TaNbC<sub>2</sub> (space group P-6m2, #187) was studied in RPBE, where its unit cell volume equals 47.02 Å³, its number of formula units Z equals 1 and its volume per atom equals 11.75 Å³.
Ni<sub>3</sub>Ag<sub>3</sub>Au<sub>2</sub>In<sub>16</sub> (space group I222, #23) was studied in DFT-PBEsol, where its volume of the conventional unit cell equals 969.8 Å³ and its number of atoms in the cell equals 48.
CsAsSe<sub>3</sub> (space group P2<sub>1</sub>, #4) was studied in r²SCAN+rVV10, where its unit-cell volume equals 332.4 Å³ and its number of atoms in the cell equals 10.
Within DFT-PBEsol, GaB<sub>2</sub>Sb<sub>3</sub> (space group P3m1, #156) is found to have a unit cell volume of 252.0 Å³ and a number of atoms in the cell of 12.
Within DFT-HSE06, Ba<sub>2</sub>AgH<sub>5</sub> (space group P4/mmm, #123) is found to have a unit-cell volume of 134.2 Å³ and a number of formula units Z of 1.
Within r²SCAN+U, Co<sub>3</sub>O(SeO<sub>4</sub>)(OH)<sub>4</sub> (space group P1, #1) is found to have a volume of the unit cell (17 atoms) of 160.3 Å³.
Gd2AsN (space group P4/mmm) was studied in DFT-PBEsol, where its volume of the unit cell (Z = 1) equals 79.99 Å³.
Within WC, BaZnBiF (space group P4/nmm, #129) is found to have a conventional cell volume (Z = 2) of 194.1 Å³.
Within DFT-r2SCAN, Zn3SSeTe (space group Imm2, no. 44) is found to have a unit-cell volume of 281.3 Å³, a number of formula units Z of 2 and a volume per atom of 23.44 Å³.
Within rSCAN, ordered Sn<sub>0.5</sub>Ge<sub>0.5</sub>S<sub>1.5</sub>Se<sub>0.5</sub> (space group P1, #1) is found to have a cell volume of 164.8 Å³ and a number of atoms in the cell of 6.
Within DFT-r2SCAN, Pt<sub>3</sub>RhNi<sub>2</sub>Al<sub>6</sub> (space group I4mm, #107) is found to have a unit cell volume of 320.9 Å³ and a number of atoms in the cell of 24.
wolframite-type ScNbO4 (space group P2/c) was studied in DFT-PBEsol, where its volume of the conventional unit cell equals 138.4 Å³ and its number of formula units Z equals 2.